First-principles data

the Ba-Pt-Ga compound BaPt2Ga2 (space group P21/c, monoclinic) was studied in DFT-r2SCAN, where its number of electrons in occupied 4p states per Ga atom equals 2.3 and its gallium 4p band centre (filled states only, Fermi level at zero) equals -3.15 eV. calcium tin germanide (Ca8SnGe2) (space group C2/m, monoclinic) was studied in DFT-r2SCAN, where its number of electrons in occupied 4p states per Ge atom equals 4.4 and its germanium 4p band centre (filled states only, Fermi level at zero) equals -2.07 eV. Within DFT-r2SCAN, the Mg-Fe-Al compound MgFe2Al10 (space group Cmcm, orthorhombic) is found to have a number of electrons in occupied 3d states per Fe atom of 7.1, an iron 3d band centre (filled states only, Fermi level at zero) of -1.83 eV, a number of electrons in occupied 3p states per Al atom of 2.3 and an aluminum 3p band centre (filled states only, Fermi level at zero) of -4.11 eV. lanthanum arsenide (LaAs) (space group Pm-3m, cubic) was studied in r²SCAN+rVV10, where its number of electrons in occupied 5d states per La atom equals 1.9, its number of electrons in occupied 4f states per La atom equals 0.2, its lanthanum 4f band centre (filled states only, Fermi level at zero) equals -1.32 eV, its number of electrons in occupied 4s states per As atom equals 1.5, its arsenic 4s band centre (filled states only, Fermi level at zero) equals -9.99 eV and its number of electrons in occupied 4p states per As atom equals 3.8. PuHBr2 (space group P63/mmc, hexagonal) was studied in r²SCAN+rVV10, where its number of electrons in occupied 6d states per Pu atom equals 2.0, its number of electrons in occupied 5f states per Pu atom equals 5.3, its occupied Pu 5f band center relative to the valence band maximum equals -0.86 eV, its number of electrons in occupied 1s states per H atom equals 1.0, its occupied H 1s band center relative to the valence band maximum equals -3.53 eV and its number of electrons in occupied 4p states per Br atom equals 5.2. C5H5NCl2 (space group P21/m) was studied in r²SCAN+rVV10, where its number of electrons in occupied 3p states per Cl atom equals 5.4 and its occupied Cl 3p band center relative to the valence band maximum equals -1.52 eV. Rh3Sc3GeAs2 (space group P-62m, hexagonal) was studied in DFT-r2SCAN, where its number of electrons in occupied 4p states per Ge atom equals 3.0, its germanium 4p band centre (filled states only, Fermi level at zero) equals -4.09 eV, its number of electrons in occupied 4s states per As atom equals 1.5, its arsenic 4s band centre (filled states only, Fermi level at zero) equals -12.23 eV, its number of electrons in occupied 4p states per As atom equals 3.9 and its arsenic 4p band centre (filled states only, Fermi level at zero) equals -4.32 eV. Within DFT-r2SCAN, the Zr-Cu-Au-Al compound ZrCuAuAl (space group P-6m2, hexagonal) is found to have a number of electrons in occupied 3p states per Al atom of 2.7 and an aluminum 3p band centre (filled states only, Fermi level at zero) of -3.37 eV.